vdW-DF-cx predicts that Cu2AgSb [P-6m2] has a unit cell volume of 71.77 Å³ and a number of atoms in the cell of 4.